Simulation summary

amorphous As20Ge14Se66 / r2SCAN+rVV10 (remark: a learned potential made the glass) / mass per unit volume: 4.21 g/cm^3
monoclinic ordered ZrSe1.5S1.5 (Pm) / r2SCAN / theoretical density: 4.57 g/cm^3 / cohesive energy: 4.79 eV atom⁻¹
glassy hafnium lanthanum scandium oxide (La/(Hf+La+Sc) = 0.22, Sc/(Hf+La+Sc) = 0.18) / r2SCAN+rVV10 (remark: a learned potential made the glass) / density (d): 7.802 g/cm^3 / Young's modulus: 121.158 GPa / mean cationic coordination number ⟨CN⟩: 6.446 / average bond length: 2.205 Å / E_form: -3.773 eV atom⁻¹
monoclinic La2CrO6 (lanthanum chromium oxide) (C2/c) / r2SCAN+U / theoretical density: 5.51 g/cm^3 / E_hull (compound itself excluded from the hull): -81 meV atom⁻¹
monoclinic La-Fe-Ag compound La8FeAg2 (C2/m) / r2SCAN / theoretical density: 6.69 g/cm^3
tetragonal ordered Mg0.25Hg0.75S (I-42m) / r2SCAN+rVV10 / theoretical density: 6.33 g/cm^3 / E_hull (compound itself excluded from the hull): 53 meV atom⁻¹ / cohesive energy: 2.60 eV atom⁻¹
tetragonal NbCs2O3F (I4mm) / r2SCAN / theoretical density: 5.447 g/cm^3 / ⟨dNN⟩: 2.245 Å / a: 4.048 Å / unit-cell parameter c: 15.84 Å / avg. NN distance at the Cs site (9 neighbors): 3.090 Å
monoclinic calcium neptunate (C2/m) / r2SCAN+rVV10 / theoretical density: 7.51 g/cm^3 / E_hull (compound itself excluded from the hull): -69 meV atom⁻¹ / cohesive energy: 6.36 eV atom⁻¹
cubic Sr2InNbO6 (strontium indium niobium oxide) (Fm-3m) / r2SCAN / theoretical density: 5.824 g/cm^3 / ⟨dNN⟩: 2.170 Å / a: 8.175 Å / avg. NN distance at the In site (6 neighbors): 2.116 Å
ScGa2CrSe6 (R-3m) / r2SCAN+rVV10 / theoretical density: 5.23 g/cm^3 / E_hull (compound itself excluded from the hull): 121 meV atom⁻¹ / cohesive energy: 3.96 eV atom⁻¹ / density of states at the Fermi energy: 0.35 per eV per atom
cubic Ag9NTe3 (Pm-3m) / PBEsol / theoretical density: 8.710 g/cm^3 / ⟨dNN⟩: 2.590 Å / a: 6.389 Å / mean distance between the Ag site and its first-shell neighbors: 2.883 Å
glassy aluminum germanium silicon strontium oxide (Ge/(Al+Ge+Si+Sr) = 0.31, Si/(Al+Ge+Si+Sr) = 0.3, Sr/(Al+Ge+Si+Sr) = 0.05) / r2SCAN+rVV10 (remark: a learned potential made the glass) / mass per unit volume: 3.24 g/cm^3
cubic ordered CaTe0.125S0.875 (Fm-3m) / r2SCAN / theoretical density: 2.88 g/cm^3 / E_hull (compound itself excluded from the hull): 41 meV atom⁻¹ / cohesive energy: 4.83 eV atom⁻¹
tetragonal Ba-Nb-Ni compound BaNb2Ni (P4/nmm) / r2SCAN / theoretical density: 7.15 g/cm^3 / E_hull (compound itself excluded from the hull): 247 meV atom⁻¹ / cohesive energy: 4.77 eV atom⁻¹ / density of states at the Fermi energy: 1.01 per eV per atom
rock salt barium oxide, +1.6% uniaxial strain along [001] / HSE06 / theoretical density: 5.975 g/cm^3 / ⟨dNN⟩: 2.754 Å / distance from oxygen to the closest atom in its first coordination shell: 2.754 Å / longest O–neighbour distance in the first coordination sphere: 2.810 Å / average Poisson strain: -0.435 %; vs observed: unstrained BaO (cubic, Fm-3m): density 5.992 g/cm³ (single crystal, 298 K)
tetragonal magnesium cyanamide (I-42d) / r2SCAN / theoretical density: 1.94 g/cm^3 / E_hull (compound itself excluded from the hull): 94 meV atom⁻¹ / cohesive energy: 5.39 eV atom⁻¹
monoclinic ScTi3N5 (scandium titanium nitride) (C2/m) / r2SCAN / theoretical density: 4.67 g/cm^3 / E_hull (compound itself excluded from the hull): 49 meV atom⁻¹ / cohesive energy: 6.43 eV atom⁻¹ / density of states at the Fermi energy: 0.05 per eV per atom
cubic cadmium pyrotantalate (Fd-3m) / r2SCAN+rVV10 / theoretical density: 8.34 g/cm^3 / E_hull (compound itself excluded from the hull): -25 meV atom⁻¹ / cohesive energy: 6.08 eV atom⁻¹
cubic Pd-Bi compound PdBi4 (Im-3m) / r2SCAN+rVV10 / theoretical density: 10.40 g/cm^3 / E_hull (compound itself excluded from the hull): 193 meV atom⁻¹ / cohesive energy: 2.87 eV atom⁻¹ / density of states at the Fermi energy: 0.61 per eV per atom
LaMoO3 (Pnma) / r2SCAN+U / theoretical density: 6.98 g/cm^3 / E_hull (compound itself excluded from the hull): -73 meV atom⁻¹
monoclinic CuNiV2O7 (copper nickel vanadium oxide) (P2_1/c) / r2SCAN / theoretical density: 4.45 g/cm^3 / E_hull (compound itself excluded from the hull): 12 meV atom⁻¹ / cohesive energy: 5.41 eV atom⁻¹
monoclinic PtPd3As (platinum palladium arsenide) (C2/m) / r2SCAN / theoretical density: 12.19 g/cm^3 / ⟨dNN⟩: 2.473 Å / a: 7.984 Å / b lattice parameter: 8.002 Å / unit-cell parameter c: 5.409 Å / β (conventional cell): 111.7 degrees
tetragonal iron monophosphide (I4_1md) / PBEsol / theoretical density: 6.282 g/cm^3 / ⟨dNN⟩: 2.268 Å / a: 2.908 Å / unit-cell parameter c: 10.86 Å / avg. NN distance at the Fe site (6 neighbors): 2.272 Å; vs observed: FeP (orthorhombic, Pnma): density 6.07 g/cm³
glassy tantalum aluminum oxide (Al/(Ta+Al) = 0.41) / r2SCAN+rVV10 (remark: a learned potential made the glass) / mass per unit volume: 6.26 g/cm^3